crystal, symmetry, method, remark, result
Fe2VS4, No. 8, PET-OMat-S (machine-learned potential), -, unit cell volume (14 atoms) 194.9 Å³; volume per atom 13.92 Å³
MgCaSi2O6, No. 15, r²SCAN, -, cell volume V 499.6 Å³; number of atoms in the cell 40
SnBaLi2O4, No. 121, PBEsol+D3(BJ), -, conventional cell volume (Z = 2) 216.3 Å³; volume per atom 13.52 Å³
Ti3LuN4, No. 194, HSE12s, -, volume of the unit cell 161.2 Å³; number of formula units Z 2
PtIr, No. 123, PET-OMat-S (machine-learned potential), -, unit-cell volume 30.06 Å³; number of atoms in the cell 2
chalcopyrite AlAgTe2, -, PBEsol, -, unit cell volume (Z = 4) 478.6 Å³
Ga2NiRh3, No. 164, HISS, -, volume of the conventional unit cell 78.76 Å³; number of atoms in the cell 6
Mg2BeSe3, Cc, r2SCAN+D3(BJ)-ATM, -, unit cell volume (24 atoms) 542.8 Å³
ZrCaGeO5, No. 2, r²SCAN, -, unit-cell volume (16 atoms) 212.8 Å³
Ba3S2Te, No. 164, PBEsol, -, volume of the conventional unit cell 208.7 Å³; number of atoms in the cell 6
BiI3O9, No. 148, r2SCAN+rVV10, -, "cell volume (hexagonal axes, Z = 6) 1244 Å³"
Li8ZrO6, R-3, PBE, -, unit-cell volume (hexagonal axes) 409.0 Å³; number of formula units Z 3
CoTeBr, Pmmn, r2SCAN+rVV10, -, unit cell volume 138.6 Å³; number of atoms in the cell 6; volume per atom 23.10 Å³
Mn2Ca4O7, No. 64, r2SCAN+U, -, volume of the conventional unit cell 647.4 Å³; number of formula units Z 4
SnCs2GeBr3Cl3, No. 47, PBE+D3, -, unit cell volume 348.7 Å³; number of formula units Z 1
AlInPSb, No. 160, PBEsol, -, "unit cell volume (hexagonal axes, 12 atoms) 323.6 Å³"
Sr4Sb2S, Cmce, r2SCAN+rVV10, -, cell volume V (28 atoms) 1019 Å³
BaMgF4, Cmc21, HSE06, -, unit cell volume 354.7 Å³; number of atoms in the cell 24; volume per atom 14.78 Å³
Sb3AlSe2S2Te2, Cm, rVV10, -, unit cell volume (Z = 2) 574.2 Å³; volume per atom 28.71 Å³
Pb2MnCl6, P42/mnm, r2SCAN+U+rVV10, -, unit cell volume (18 atoms) 524.2 Å³
SbSeBr, No. 186, PBEsol+D3, -, unit cell volume 170.9 Å³; number of atoms in the cell 6; volume per atom 28.49 Å³
red bronze Mo3KO9, No. 12, optB86b-vdW, -, volume of the conventional unit cell 705.1 Å³; number of atoms in the cell 52
Ce2AgAuGe2, P3m1, r²SCAN, -, volume of the unit cell (Z = 1) 138.9 Å³
ZnCo2Sc3, No. 123, HSE06, doubtful, volume of the unit cell 104.1 Å³; number of formula units Z 1